Calculated properties

Pt<sub>7</sub>Bi (space group Fm-3m, no. 225) / r2SCAN meta-GGA / nearest neighbours (Pt–Bi) 2.85 Å / nearest neighbours (Pt–Pt) 2.85 Å
CaLa2NiPt8 (space group R-3m) / r2SCAN meta-GGA / nearest neighbours (Ni–Pt) 2.63 Å / nearest neighbours (Pt–Pt) 2.72 Å / nearest neighbours (La–Pt) 3.05 Å / nearest neighbours (Ca–Pt) 3.14 Å
LiAc<sub>2</sub>PdO<sub>6</sub> (space group P2<sub>1</sub>/c, no. 14) / r2SCAN meta-GGA / nearest neighbours (Pd–O) 1.97 Å / nearest neighbours (Li–O) 2.04 Å / nearest neighbours (Ac–O) 2.56 Å
TiGaAl (space group I4<sub>1</sub>/amd, no. 141) / r2SCAN meta-GGA / nearest neighbours (Al–Al) 2.67 Å / nearest neighbours (Ti–Ga) 2.69 Å
CuZn2 (space group Pnma) / r2SCAN meta-GGA / nearest neighbours (Cu–Zn) 2.59 Å
MnZr(AsO<sub>4</sub>)<sub>2</sub> (space group I-4m2, no. 119) / r2SCAN+U / nearest neighbours (As–O) 1.68 Å / nearest neighbours (Zr–O) 2.15 Å / nearest neighbours (Mn–O) 2.19 Å
GeNb2Se4 (space group P21/c) / r2SCAN+rVV10 / nearest neighbours (Ge–Se) 2.61 Å / nearest neighbours (Nb–Se) 2.63 Å
CsYCr<sub>2</sub>O<sub>8</sub> (space group P-3m1, no. 164) / r2SCAN meta-GGA / nearest neighbours (Cr–O) 1.60 Å / nearest neighbours (Y–O) 2.24 Å / nearest neighbours (Cs–O) 3.26 Å
RbCdInBi<sub>2</sub> (space group I-4m2, no. 119) / r2SCAN+rVV10 / nearest neighbours (Cd–Bi) 3.02 Å / nearest neighbours (In–Bi) 3.02 Å / nearest neighbours (Rb–Bi) 3.87 Å
Fr<sub>2</sub>MoF<sub>5</sub> (space group P4/mmm, no. 123) / r2SCAN+U / nearest neighbours (Mo–F) 2.05 Å / nearest neighbours (Fr–F) 3.22 Å
ZrIrPt<sub>2</sub> (space group P4/mmm, no. 123) / r2SCAN meta-GGA / nearest neighbours (Pt–Pt) 2.80 Å / nearest neighbours (Zr–Ir) 2.80 Å
La2Fe2Si2C (space group C2/m) / r2SCAN meta-GGA / nearest neighbours (Fe–C) 1.81 Å / nearest neighbours (Fe–Si) 2.33 Å / nearest neighbours (La–C) 2.74 Å
Rh<sub>14</sub>IrZn (space group Amm2, no. 38) / r2SCAN meta-GGA / nearest neighbours (Rh–Ir) 2.66 Å / nearest neighbours (Rh–Rh) 2.67 Å / nearest neighbours (Rh–Zn) 2.67 Å
C6H14Mo2N2O8S4Zn (space group P21) / r2SCAN+rVV10 / nearest neighbours (H–O) 0.97 Å / nearest neighbours (N–H) 1.02 Å / nearest neighbours (H–C) 1.09 Å / nearest neighbours (C–O) 1.24 Å / nearest neighbours (Mo–O) 1.69 Å / nearest neighbours (C–S) 1.84 Å
Cs2EuSnCl6 (space group Fm-3m) / r2SCAN+rVV10 / nearest neighbours (Sn–Cl) 2.78 Å / nearest neighbours (Eu–Cl) 2.79 Å / nearest neighbours (Cs–Cl) 3.94 Å
PbFCl-type barium hydride chloride / r2SCAN meta-GGA / nearest neighbours (Ba–H) 2.66 Å / nearest neighbours (Ba–Cl) 3.23 Å